Calculated properties

According to DFT-r2SCAN, ZnSb₂O₆ in P3̄1m, no. 162 has a unit cell volume (Z = 1) of 104.7 Å³ and a volume per atom of 11.63 Å³. According to DFT-PBEsol, LaKSiSe₂S₂ in P2₁, no. 4 has a unit cell volume of 379.7 Å³ and a number of atoms in the cell of 14. At the DFT-r2SCAN level, Pd₅Fe in Cmmm, no. 65 shows a unit cell volume of 174.8 Å³ and a number of atoms in the cell of 12. At the BEEF-vdW level, Ni₃Sb in P6₃/mmc, no. 194 shows a unit cell volume of 105.3 Å³ and a number of formula units Z of 2. At the r2SCAN+rVV10 level, CrSeBr in P3m1, no. 156 shows a unit cell volume of 69.36 Å³, a number of atoms in the cell of 3 and a volume per atom of 23.12 Å³. At the DFT-r2SCAN level, V₃Ti₂N₅ in P6̄m2, no. 187 (remark: doubtful) shows a unit cell volume of 90.20 Å³ and a number of formula units Z of 1. According to DFT-r2SCAN, full-Heusler GaTaFe₂ has a unit cell volume (Z = 4) of 213.0 Å³. According to r2SCAN+SOC, B₅N₂As₃ in R3m, no. 160 has a unit cell volume (hexagonal axes, 30 atoms) of 318.8 Å³ and a volume per atom of 10.63 Å³. According to DFT-PBEsol, Zr₆RbO₁₂ in R3̄, no. 148 has a unit cell volume (hexagonal axes, Z = 3) of 840.2 Å³. According to r2SCAN+rVV10, ordered Zr₀.₅Ti₀.₅Zn₂ in F4̄3m, no. 216 has a unit cell volume (24 atoms) of 372.4 Å³. At the PET-OMat-S (machine-learned potential) level, Mo₂FeRbO₈ in P3̄m1, no. 164 shows a unit cell volume of 216.6 Å³ and a number of atoms in the cell of 12. According to SevenNet-l3i5 (machine-learned potential), Pd₄Zr₃Si₂ in P6̄2m, no. 189 (remark: doubtful: it relaxed to a cell whose proportions differ from the given one's by over 8%) has a unit cell volume of 157.6 Å³ and a number of formula units Z of 1.